Calculated properties

## orthorhombic TiMo2Sb (#40)
PET-OMat-S (machine-learned potential) results
lowest zone-center optical phonon frequency (negative if imaginary): 111.5 cm⁻¹

## orthorhombic Ti3BeP2 (#62), (101) facet
r2SCAN+rVV10 results
specific surface energy: 2.47 J/m2

## MgAl2Se4(0001) [R-3m] deposited on RbTbS2(0001) [R-3m]
r2SCAN+rVV10 results
interface separation energy: 0.201 J/m2
minimum distance across the interface d_min: 3.78 Å
interface dipole Δ: 1.97 eV

## orthorhombic ScHf2Sn (#63)
r2SCAN results
number of electrons in occupied 3d states per Sc atom: 1.7
normalized first moment of the occupied Sc 3d projected density of states about EF: -1.62 eV
number of electrons in occupied 5d states per Hf atom: 3.1
normalized first moment of the occupied Hf 5d projected density of states about EF: -1.69 eV
number of electrons in occupied 5s states per Sn atom: 1.4
normalized first moment of the occupied Sn 5s projected density of states about EF: -7.73 eV

## tetragonal LaIr2Ga2 (#129)
r2SCAN results
Re(ε) at 633 nm: 0.57
ε″(633 nm): 23

## hexagonal Ca3RuGa3Ge2 (#189)
r2SCAN results
Ru NQCC (absolute value): 129 MHz
highest ν_NQR(Ru): 38.8 MHz
electric field gradient Vzz at Ga: -6.60 ×10²¹ V/m²
Ga-site field-gradient asymmetry parameter: 0.30
Ga NQCC (absolute value): 27.3 MHz
highest ν_NQR(Ga): 13.9 MHz

## B1 gallium phosphide
r2SCAN results
heat of formation: -0.03 eV/atom
expt.: GaP (F-43m): formation enthalpy = -24 kcal/mol (298 K)

## rhombohedral ScInO3 (#148), point defect N_O, at the allowed chemical potentials that minimize its formation energy
r2SCAN with HSE06 band edges results
remark: further charges may be stable
E_f(q = +3, EF = E_VBM): -1.44 eV
E_f(q = +1, EF = E_VBM): 1.85 eV
E_f(q = 0, EF = E_VBM): 3.13 eV
E_f(q = -1, EF = E_VBM): 5.45 eV

## tetragonal K2SeI4 (#139)
SevenNet-0 (machine-learned potential) results
heat of formation: -0.99 eV/atom

## tetragonal LaMgAl3 (#119)
r2SCAN results
energy width ΔE of the hyperbolic window: 0.00 eV
avg. Im ε_inter for λ from 800 to 2500 nm: 37

## monoclinic FeIr2 (#15), neutral point defect V_Ir (next to 4 Fe and 8 Ir), 48-atom host supercell
r2SCAN results
average nearest-neighbor outward relaxation at the defect site: -0.045 Å
maximum displacement of a host atom from its unrelaxed position: 0.073 Å

## tetragonal ordered Ba0.5Ca0.5Ag (#123)
r2SCAN results
Re(ε) at 633 nm: 0.96
ε″(633 nm): 11

## Rb7O2Cl3 (I4/mmm)
r2SCAN+rVV10 results
electric field gradient Vzz at O: 0.73 ×10²¹ V/m²
O-site field-gradient asymmetry parameter: 0.00
O NQCC (absolute value): 0.454 MHz
highest ν_NQR(O): 0.136 MHz

## tetragonal FrNaF2 (#129)
r2SCAN results
energy separation between the two highest valence bands: 0.00 eV

## monoclinic ordered Cs0.5Rb1.5AgBi (#6)
r2SCAN+rVV10 results
nearest-neighbour Ag–Bi distance: 2.77 Å
nearest-neighbour Rb–Bi distance: 3.75 Å
closest Rb–Rb contact distance: 3.81 Å
nearest-neighbour Cs–Rb distance: 3.82 Å

## tetragonal V3Co2Pd2Cu (#123)
PBEsol results
density ρ: 9.24 g/cc
energy relative to competing phases: 49 meV/atom
DOS at the Fermi level: 1.15 per eV per atom

## Cs2Pb3Br8 (C2/m)
r2SCAN+rVV10 shifted to the HSE06 gap results
na(589 nm): 1.95
n (E ∥ b, λ = 589 nm): 1.98
n(589 nm, E ⊥ ab): 1.98

## triclinic C18H16Cl2N4O2S2 (#2)
r2SCAN+rVV10 results
modulus of elasticity in shear: 7.4 GPa
modulus of elasticity: 18.8 GPa
ν: 0.27
density ρ: 1.65 g/cc
bulk modulus of elasticity: 12.2 GPa
AU: 3.5

## rhombohedral RbNdO2 (#166), at 600 kelvin
r2SCAN results
median heat-carrier MFP: 5.4 nm
median group speed of heat-conducting phonon modes: 2.5 km s⁻¹
median relaxation time of heat-carrying phonons: 2.9 ps

## trigonal Zr10Ga6N (#162)
r2SCAN results
Zr-4d N(EF) per eV per Zr atom: 1.23
Ga-4s N(EF) per eV per Ga atom: 0.014
Ga-4p N(EF) per eV per Ga atom: 0.30
N-2p N(EF) per eV per N atom: 0.15

## orthorhombic Hf2TaTiO8 (#21)
optPBE-vdW results
atomic volume: 13.6 Å3/atom

## monoclinic USb2S6 (#12)
r2SCAN+rVV10 results
formation energy relative to the convex hull: 125 meV/atom
E_coh: 4.01 eV/atom
density ρ: 4.77 g/cc
formation energy with SOC: -0.685 eV/atom

## trigonal RbAgCeF6 (#149)
r2SCAN results
formation energy relative to the convex hull: 83 meV/atom
E_coh: 4.55 eV/atom
density ρ: 3.86 g/cc

## amorphous Zr–O (33.3 at.% Zr and 66.7 at.% O), point defect B_Zr, averaged over sites
HSE06 results
remark: this method missed its lab check; a learned potential made the glass; only 1 of 6 sites gave a value
vertical charge transition level above the VBM, charge 0 to -1: 2.61 eV
vertical charge transition level below the CBM, charge 0 to -1: 2.36 eV